{"formula": "BeO (beryllium oxide)", "sg": "P63/m", "xc": "DFT (r2SCAN)", "hole mass (in the ab plane) [m_e]": 4.3, "hole mass (along c) [m_e]": 4.5}
{"formula": "gadolinium aluminum americium oxide Gd3Al4AmO12", "sg": "Pm", "xc": "DFT (r2SCAN)", "hole mass (at 19° from [101]) [m_e]": 16, "hole mass (along b) [m_e]": 17, "hole mass (at 19° from [10−1]) [m_e]": 23}
{"formula": "Sn2Cl3F", "sg": "C2/m", "xc": "r2SCAN+rVV10", "hole mass (at 2° from [10−1]) [m_e]": 2.0, "hole mass (along b) [m_e]": 4.0, "hole mass (at 22° from [101]) [m_e]": 4.8}
{"formula": "ThMnPN", "sg": "P4/nmm", "xc": "DFT (r2SCAN)", "hole mass (in the ab plane) [m_e]": 0.99, "hole mass (along c) [m_e]": 2.6}
{"formula": "magnesium chromium protactinium oxide MgCrPaO6", "sg": "C2", "xc": "DFT (r2SCAN)", "hole mass (at 15° from [101]) [m_e]": 2.0, "hole mass (along b) [m_e]": 3.8, "hole mass (at 13° from [10−1]) [m_e]": 10}
{"formula": "FeNb2O6", "sg": "Pbcn", "xc": "r2SCAN+U", "hole mass (along c) [m_e]": 7.6}
{"formula": "PtCrSbO6", "sg": "P42nm", "xc": "r2SCAN+U", "hole mass (in the ab plane) [m_e]": 5.7, "hole mass (along c) [m_e]": 22}
{"formula": "Ni3Mo2O8(TeO3)", "sg": "C2/m", "xc": "r2SCAN+U", "hole mass (at 14° from the normal to the ab plane) [m_e]": 2.6, "hole mass (along b) [m_e]": 9.4}
{"formula": "calcium silver arsenide CaAgAs", "sg": "Pnma", "xc": "DFT (r2SCAN)", "hole mass (along b) [m_e]": 0.068, "hole mass (along c) [m_e]": 0.35, "hole mass (along a) [m_e]": 0.93}
{"formula": "RhAsCl2", "sg": "P3m1", "xc": "r2SCAN+rVV10", "hole mass (in the ab plane) [m_e]": 1.7, "hole mass (along c) [m_e]": 2.3}
{"formula": "lithium iridium thallium hydride LiIrTl2H6", "sg": "P-3m1", "xc": "DFT (r2SCAN)", "hole mass (in the ab plane) [m_e]": 1.1, "hole mass (along c) [m_e]": 0.74}
{"formula": "KNH2SeO3", "sg": "P21/c", "xc": "r2SCAN+rVV10", "hole mass (along b) [m_e]": 10, "hole mass (at 2° from [101]) [m_e]": 13, "hole mass (at 5° from [10−1]) [m_e]": 40}